First-principles data

ordered Ba₀.₅Sr₀.₅As₃ (Cm) by HSE06 with spin–orbit coupling => intrinsic carrier density at 300 K 3.6e+18 cm⁻³, intrinsic carrier density at 600 K 2e+19 cm⁻³, intrinsic carrier density at 900 K 4.5e+19 cm⁻³
ZrSe₅ (Cmcm) by r2SCAN with spin–orbit coupling (remark: The undoped crystal's own electrons and holes change the coefficient by 10 μV/K or more up to 10¹⁸ per cm³ at 300 K, up to 10¹⁹ at 600 K and up to 10²⁰ at 900 K, and the second set's often at heavier doping and lower temperature too. Those values, of which some even have their sign reversed, hang on the gap, and on giving electrons and holes the same relaxation time. r2SCAN usually makes a gap too narrow. HSE06 gives these bands a gap of 0.19 eV) => intrinsic carrier density at 300 K 6.5e+17 cm⁻³, intrinsic carrier density at 600 K 7.8e+18 cm⁻³, intrinsic carrier density at 900 K 2.4e+19 cm⁻³
Bi₂OSe₂ (Cmc2₁) by r2SCAN with spin–orbit coupling (remark: The undoped crystal's own electrons and holes change the coefficient by 10 μV/K or more up to 10¹⁸ per cm³ at 600 K and up to 10¹⁹ at 900 K, and the second set's often at heavier doping and lower temperature too. Those values, of which some even have their sign reversed, hang on the gap, and on giving electrons and holes the same relaxation time. r2SCAN usually makes a gap too narrow. HSE06 gives these bands a gap of 0.79 eV) => intrinsic carrier density at 300 K 7e+13 cm⁻³, intrinsic carrier density at 600 K 7.9e+16 cm⁻³, intrinsic carrier density at 900 K 1.3e+18 cm⁻³
Sr₆CuC₂N₇ (P2₁/c) by r2SCAN with spin–orbit coupling (remark: The undoped crystal's own electrons and holes change the coefficient by 10 μV/K or more up to 10¹⁸ per cm³ at 900 K, and the second set's often at heavier doping and lower temperature too. Those values hang on the gap, and on giving electrons and holes the same relaxation time. r2SCAN usually makes a gap too narrow. HSE06 gives these bands a gap of 2.31 eV; The holes are so heavy that they may hop rather than move in bands, which the calculation assumes) => intrinsic carrier density at 900 K 6.2e+16 cm⁻³
ordered Mg₀.₅Hg₀.₅Se₀.₅S₀.₅ (R3m) by r2SCAN with spin–orbit coupling (remark: The undoped crystal's own electrons and holes change the coefficient by 10 μV/K or more up to 10¹⁸ per cm³ at 900 K, and the second set's often at heavier doping and lower temperature too. Those values hang on the gap, and on giving electrons and holes the same relaxation time. r2SCAN usually makes a gap too narrow. HSE06 gives these bands a gap of 1.12 eV) => intrinsic carrier density at 600 K 1.7e+16 cm⁻³, intrinsic carrier density at 900 K 3.4e+17 cm⁻³
zirconium diarsenide (ZrAs₂) (Pnma) by HSE06 with spin–orbit coupling => intrinsic carrier density at 300 K 3.1e+20 cm⁻³, intrinsic carrier density at 600 K 3.4e+20 cm⁻³, intrinsic carrier density at 900 K 4e+20 cm⁻³
YMgInS4 (Imma) by r2SCAN with spin–orbit coupling (remark: The undoped crystal's own electrons and holes change the coefficient by 10 μV/K or more up to 10¹⁸ per cm³ at 900 K, and the second set's often at heavier doping and lower temperature too. Those values hang on the gap, and on giving electrons and holes the same relaxation time. r2SCAN usually makes a gap too narrow. HSE06 gives these bands a gap of 1.69 eV) => intrinsic carrier density at 600 K 4.4e+14 cm⁻³, intrinsic carrier density at 900 K 4.2e+16 cm⁻³
zinc(II) selenide (ZnSe) (Fm3̄m) by r2SCAN with spin–orbit coupling (remark: The undoped crystal's own electrons and holes change the coefficient by 10 μV/K or more up to 10²¹ per cm³ at 300 K, up to 10²¹ at 600 K and up to 10²¹ at 900 K, and the second set's often at heavier doping and lower temperature too. Those values hang on the overlap, and on giving electrons and holes the same relaxation time. r2SCAN can close a real gap. HSE06 gives these bands no gap) => intrinsic carrier density at 300 K 6.1e+20 cm⁻³, intrinsic carrier density at 600 K 6.8e+20 cm⁻³, intrinsic carrier density at 900 K 7.7e+20 cm⁻³
Hf3Ir5B2 (P4/mbm) by HSE06 with spin–orbit coupling => intrinsic carrier density at 300 K 1.1e+22 cm⁻³, intrinsic carrier density at 600 K 1.1e+22 cm⁻³, intrinsic carrier density at 900 K 1.1e+22 cm⁻³
ordered GeTe₀.₈Se₀.₂ (C2/m) by HSE06 with spin–orbit coupling => intrinsic carrier density at 300 K 6.7e+15 cm⁻³, intrinsic carrier density at 600 K 7.2e+17 cm⁻³, intrinsic carrier density at 900 K 6.6e+18 cm⁻³
ordered RuAs₁.₅P₀.₅ (Pm) by HSE06 with spin–orbit coupling => intrinsic carrier density at 600 K 1.3e+16 cm⁻³, intrinsic carrier density at 900 K 4.9e+17 cm⁻³
ordered Hg₀.₅Cd₀.₅Te (P4̄m2) by HSE06 with spin–orbit coupling => intrinsic carrier density at 300 K 3.1e+14 cm⁻³, intrinsic carrier density at 600 K 7.6e+16 cm⁻³, intrinsic carrier density at 900 K 6.4e+17 cm⁻³
YMgAl (P-62m) by r2SCAN with spin–orbit coupling (remark: The undoped crystal's own electrons and holes change the coefficient by 10 μV/K or more up to 10²¹ per cm³ at 300 K, up to 10²¹ at 600 K and up to 10²¹ at 900 K, and the second set's often at heavier doping and lower temperature too. Those values, of which some even have their sign reversed, hang on the overlap, and on giving electrons and holes the same relaxation time. r2SCAN can close a real gap. HSE06 gives these bands no gap) => intrinsic carrier density at 300 K 4.1e+20 cm⁻³, intrinsic carrier density at 600 K 4.8e+20 cm⁻³, intrinsic carrier density at 900 K 6.1e+20 cm⁻³
Cu₃Pt₉B₅ (P6̄2m) by r2SCAN with spin–orbit coupling (remark: The undoped crystal's own electrons and holes change the coefficient by 10 μV/K or more up to 10²¹ per cm³ at 300 K, up to 10²¹ at 600 K and up to 10²¹ at 900 K, and the second set's often at heavier doping and lower temperature too. Those values, of which some even have their sign reversed, hang on the overlap, and on giving electrons and holes the same relaxation time. r2SCAN can close a real gap. HSE06 gives these bands no gap) => intrinsic carrier density at 300 K 4.1e+21 cm⁻³, intrinsic carrier density at 600 K 4.2e+21 cm⁻³, intrinsic carrier density at 900 K 4.3e+21 cm⁻³
Sn₃BaTe₄ (Cmmm) by r2SCAN with spin–orbit coupling (remark: The undoped crystal's own electrons and holes change the coefficient by 10 μV/K or more up to 10¹⁸ per cm³ at 600 K and up to 10¹⁹ at 900 K, and the second set's often at heavier doping and lower temperature too. Those values, of which some even have their sign reversed, hang on the gap, and on giving electrons and holes the same relaxation time. r2SCAN usually makes a gap too narrow. HSE06 gives these bands a gap of 0.41 eV) => intrinsic carrier density at 300 K 7e+15 cm⁻³, intrinsic carrier density at 600 K 4e+17 cm⁻³, intrinsic carrier density at 900 K 3.6e+18 cm⁻³
Pd₂La₂O₅ (P4₂/m) by r2SCAN with spin–orbit coupling (remark: The undoped crystal's own electrons and holes change the coefficient by 10 μV/K or more up to 10¹⁸ per cm³ at 900 K, and the second set's often at heavier doping and lower temperature too. Those values hang on the gap, and on giving electrons and holes the same relaxation time. r2SCAN usually makes a gap too narrow. HSE06 gives these bands a gap of 2.84 eV; The holes are so heavy that they may hop rather than move in bands, which the calculation assumes) => intrinsic carrier density at 900 K 9e+16 cm⁻³